Formula; Space group; Functional; Result
Cu3AlTe4; P-43m; r²SCAN; E_form -0.20 eV per atom
La₂FeCo; R3m; r2SCAN+rVV10; "spontaneous magnetization 0.38 T; DOS spin polarization at E_F 42 %"